## GdRbCl4 in P-1
r2SCAN+rVV10 results
distance to the next valence band of its spin: 0.00 eV